Simulation summary

Task: estimate the DFT (PBE) result for NaCl-type DyS.
Answer: unit-cell volume 168.2 Å³ and number of atoms in the cell 8

Q: What does HISS+SOC give for MoWTaP$_{3}$ (R3)?
A: The volume of the unit cell (hexagonal axes, Z = 3) is 260.6 Å³.

Task: estimate the HSEsol result for Ga$_{2}$InSc$_{2}$N$_{5}$ (I4mm).
Answer: unit cell volume 213.2 Å³ and number of formula units Z 2

Task: estimate the r2SCAN+rVV10 result for Bi$_{2}$AuY (I4/mmm).
Answer: cell volume 413.3 Å³ and number of formula units Z 4

Q: What does DFT (PBEsol) give for TiTaSi4 (F222)?
A: The unit-cell volume (24 atoms) is 337.6 Å³.

Q: What does DFT (PBEsol) give for BaFeCuGa5 (C2/m)?
A: The volume of the unit cell (Z = 4) is 580.6 Å³.

Q: What does r2SCAN+rVV10 give for CsGeICl2 (Cm)?
A: The volume of the conventional unit cell (10 atoms) is 354.6 Å³ and the volume per atom is 35.46 Å³.

Q: What does DFT (LDA) give for FeAsS (P21/c)?
A: The unit cell volume is 163.0 Å³ and the number of formula units Z is 4.

Task: estimate the DFT (r2SCAN) result for ZrHfZnN$_{3}$ (R3m).
Answer: cell volume V (hexagonal axes) 217.4 Å³ and number of atoms in the cell 18

Q: What does MACE-MPA-0 (machine-learned potential) give for SnSi$_{2}$GeO$_{8}$ (P2)?
A: The volume of the unit cell is 112.3 Å³, the number of formula units Z is 1 and the volume per atom is 9.357 Å³.

Q: What does MACE-MPA-0 (machine-learned potential) give for Al$_{2}$BiLaO$_{6}$ (I$\bar{4}$2m)?
A: The unit cell volume (Z = 2) is 223.7 Å³.

Q: What does DFT (r2SCAN) give for Ru$_{3}$Ti$_{5}$ (P4/mmm)?
A: The volume of the unit cell is 119.6 Å³, the number of atoms in the cell is 8 and the volume per atom is 14.95 Å³.

Task: estimate the DFT (PBEsol) result for GaInSb$_{2}$ (Pmmn).
Answer: conventional cell volume (8 atoms) 237.7 Å³

Q: What does DFT (r2SCAN) give for Sn$_{3}$Ni$_{20}$B$_{6}$ (Fm$\bar{3}$m)?
A: The cell volume V is 1183 Å³ and the number of atoms in the cell is 116.

Task: estimate the DFT (r2SCAN) result for FeNi4Ga (C2/m).
Answer: unit cell volume (Z = 2) 134.4 Å³

Task: estimate the DFT (r2SCAN) result for Zn$_{7}$CdO$_{8}$ (P3m1).
Answer: volume of the conventional unit cell (16 atoms) 196.8 Å³ and volume per atom 12.30 Å³

Q: What does DFT (PBEsol) give for AlGa$_{4}$N$_{2}$Sb$_{3}$ (R3m)?
A: The unit-cell volume (hexagonal axes, 30 atoms) is 630.6 Å³ and the volume per atom is 21.02 Å³.

Q: What does DFT (PBE) give for GeSi2O6 (C2)?
A: The volume of the conventional unit cell (Z = 2) is 245.8 Å³ and the volume per atom is 13.65 Å³.

Task: estimate the DFT (LDA) result for Ba$_{2}$SeH$_{2}$ (I4/mmm).
Answer: unit cell volume (Z = 2) 224.9 Å³

Q: What does BEEF-vdW give for YAuSTe (R-3m)?
A: The volume of the unit cell (hexagonal axes) is 630.9 Å³ and the number of formula units Z is 6.

Q: What does HSEsol give for HgSO$_{4}$ (Pmn2$_{1}$)?
A: The unit cell volume (Z = 2) is 150.5 Å³.

Task: estimate the DFT (LDA) result for NdGaO3 (Pnma).
Answer: volume of the unit cell 223.6 Å³ and number of atoms in the cell 20

Q: What does DFT (r2SCAN) give for Be$_{2}$Yb (Fd$\bar{3}$m)?
A: The unit cell volume (Z = 8) is 349.9 Å³.

Task: estimate the DFT (PBEsol) result for GaSrSiH (P3m1).
Answer: unit cell volume (4 atoms) 72.34 Å³

Q: What does PBE+D3(BJ) give for AlGaTe$_{2}$ (P3m1)?
A: The volume of the conventional unit cell is 480.7 Å³ and the number of formula units Z is 4.

Task: estimate the DFT (r2SCAN) result for Zr$_{2}$CSb (P6$_{3}$/mmc).
Answer: cell volume V (Z = 2) 144.2 Å³

Q: What does rev-vdW-DF2 give for ZrHfSnSe6 (P3m1)?
A: The unit-cell volume is 229.8 Å³, the number of formula units Z is 1 and the volume per atom is 25.53 Å³.

Q: What does hybrid DFT (HSE06) give for Mo$_{2}$InAgO$_{8}$ (P2/c)?
A: The unit cell volume (24 atoms) is 303.4 Å³.

Q: What does OFR2 give for Mg2ZnO3 (Immm)?
A: The unit-cell volume (Z = 2) is 112.8 Å³.

Task: estimate the hybrid DFT (HSE06) result for In2GaN3 (P3m1).
Answer: volume of the conventional unit cell (Z = 2) 169.4 Å³

Task: estimate the hybrid DFT (HSE06) result for V$_{4}$Al$_{2}$O$_{9}$ (P$\bar{3}$c1).
Answer: cell volume (30 atoms) 286.2 Å³ and volume per atom 9.540 Å³

Task: estimate the DFT (LDA) result for GaInSTe (P1).
Answer: unit cell volume 103.6 Å³, number of formula units Z 1 and volume per atom 25.91 Å³